Computed values

We ran PET-MAD-S 1.6 (machine-learned potential) on CuNb [I4_1/amd] and found that its min. optical phonon freq. at Γ (imag. as negative) is 74.31 cm-1.

We ran GGA-PBEsol on B19 MoPt (biaxially strained by +1.5% in the (010) plane) and found that its maximum first-shell bond length around platinum is 2.835 Å and its (010) out-of-plane strain is -0.794 %.